Calculated properties

- In₂SSe (space group Pmn2₁, #31): hybrid DFT (HSE06) unit cell volume (8 atoms) 215.6 Å³
- Cd₅SSeTe₃ (space group Cm, #8): DFT (PBEsol) unit cell volume 615.6 Å³, number of formula units Z 2, volume per atom 30.78 Å³
- AlBiGa₃Sb₃ (space group Pmm2, #25): PET-MAD-S 1.6 (machine-learned potential) unit cell volume (8 atoms) 238.4 Å³
- GePt₂Si (space group Pmma, #51): PET-OMAD-S (machine-learned potential) unit cell volume (8 atoms) 120.8 Å³
- AgSn₃ (space group P4/mmm, #123): HSEsol+SOC unit cell volume (4 atoms) 94.44 Å³, volume per atom 23.61 Å³
- Al₂O₃ (space group Pnma, #62): SevenNet-0 (machine-learned potential) unit cell volume (20 atoms) 168.1 Å³
- GeHfO₈Zr₂ (space group P4̄m2, #115): DFT (PBE) unit cell volume 134.6 Å³, number of formula units Z 1, volume per atom 11.22 Å³
- Br₄Li₂Mg (space group Cmmm, #65): r²SCAN+D3(BJ)-ATM unit cell volume (Z = 2) 322.8 Å³
- Fe9Al13Ge2 (space group C2/m): DFT (r2SCAN) unit cell volume (Z = 2) 599.0 Å³
- Al₇As₃P₄ (space group R3m, #160): PET-OMAD-S (machine-learned potential) unit cell volume (hexagonal axes, Z = 3) 901.4 Å³
- Sr2Pb2ZrSnTi2O12 (space group I4mm): MACE-MPA-0 (machine-learned potential) unit cell volume 542.5 Å³, number of atoms in the cell 40
- Ge₂MnSeTe₂ (space group I4/mmm, #139): DFT (PBEsol) (remark: not the ground state) unit cell volume (12 atoms) 283.5 Å³